Simulation summary

[HSE06 hybrid DFT] Ge2TeSe [R-3m], (10-14) surface, ending in Ge2TeSe over Ge2TeSe, from the bulk band edges: surface electron affinity = 3.67 eV